{"formula": "NbMo2", "sg": "P-3m1, trigonal", "xc": "PET-MAD-S 1.6 (machine-learned potential)", "unit cell volume (6 atoms) [Å³]": 98.55, "volume per atom [Å³]": 16.43}
{"formula": "Li4PdPt2O8", "sg": "C2/m, monoclinic", "xc": "r²SCAN", "unit cell volume (Z = 2) [Å³]": 313.5}
{"formula": "Ti5Pd2NiSi8", "sg": "Pm, monoclinic", "xc": "PET-OMat-S (machine-learned potential)", "unit cell volume [Å³]": 233.1, "number of atoms in the cell": 16, "volume per atom [Å³]": 14.57}
{"formula": "Al", "sg": "Pm-3n", "xc": "rMS-RPBEl", "unit cell volume [Å³]": 136.2, "number of atoms in the cell": 8}
{"formula": "Pb2Sn2Se2TeS", "sg": "Pmm2, orthorhombic", "xc": "SCAN", "unit cell volume [Å³]": 234.7, "number of atoms in the cell": 8, "volume per atom [Å³]": 29.34}
{"formula": "ScTiN2", "sg": "R-3m", "xc": "r²SCAN", "unit cell volume (hexagonal axes, Z = 3) [Å³]": 123.6}
{"formula": "KBrCl2", "sg": "R-3m, rhombohedral", "xc": "GGA-PBEsol", "unit cell volume (hexagonal axes) [Å³]": 475.2, "number of formula units Z": 3}
{"formula": "Cs2PdAg2", "sg": "Immm, orthorhombic", "xc": "r²SCAN", "unit cell volume (10 atoms) [Å³]": 316.9}
{"formula": "Pt2Ni2GeSi3", "sg": "Pm, monoclinic", "xc": "PET-OMat-S (machine-learned potential)", "unit cell volume [Å³]": 113.2, "number of atoms in the cell": 8}
{"formula": "BaCuTe2", "sg": "P4/nmm", "xc": "r²SCAN+rVV10", "unit cell volume [Å³]": 242.8, "number of formula units Z": 2}
{"formula": "CoPt", "sg": "P21/m", "xc": "EAM (force field)", "unit cell volume [Å³]": 50.66, "number of formula units Z": 2}
{"formula": "KIr3O6", "sg": "P-31m, trigonal", "xc": "r²SCAN", "unit cell volume (Z = 1) [Å³]": 161.7}
{"formula": "LiFeSb2O7", "sg": "C2, monoclinic", "xc": "PBE+U", "unit cell volume (Z = 2) [Å³]": 295.2}
{"formula": "LuInOS", "sg": "Cmme, orthorhombic", "xc": "HSE", "unit cell volume [Å³]": 309.0, "number of formula units Z": 4}
{"formula": "GaAl7N8", "sg": "Cm, monoclinic", "xc": "HSE", "unit cell volume [Å³]": 336.0, "number of formula units Z": 2}
{"formula": "Ba3Zn2Ge4", "sg": "C2/m, monoclinic", "xc": "PET-OMat-S (machine-learned potential)", "unit cell volume [Å³]": 508.7, "number of formula units Z": 2}
{"formula": "Rb2HgSe2", "sg": "C2/m", "xc": "HSE", "unit cell volume [Å³]": 406.5, "number of atoms in the cell": 10}
{"formula": "Pd8AuSn2", "sg": "C2/m, monoclinic", "xc": "r²SCAN+rVV10", "unit cell volume [Å³]": 349.3, "number of formula units Z": 2}
{"formula": "MgSnP2", "sg": "I-42d, tetragonal", "xc": "PET-OMAD-S (machine-learned potential)", "unit cell volume [Å³]": 397.1, "number of atoms in the cell": 16}
{"formula": "Sn2SeS3", "sg": "R-3m, rhombohedral", "xc": "r²SCAN", "unit cell volume (hexagonal axes) [Å³]": 919.8, "number of atoms in the cell": 36, "volume per atom [Å³]": 25.55}
{"formula": "LaGa", "sg": "P21/m, monoclinic", "xc": "HSE03", "unit cell volume [Å³]": 113.4, "number of atoms in the cell": 4, "volume per atom [Å³]": 28.35}
{"formula": "Ta3MnIr4", "sg": "Cmmm, orthorhombic", "xc": "r²SCAN", "unit cell volume (16 atoms) [Å³]": 246.5}
{"formula": "AgZnInS3", "sg": "Cm", "xc": "r²SCAN+rVV10", "unit cell volume [Å³]": 269.8, "number of atoms in the cell": 12}
{"formula": "Cu2GeTe2S", "sg": "Cc, monoclinic", "xc": "r²SCAN", "unit cell volume (24 atoms) [Å³]": 571.0}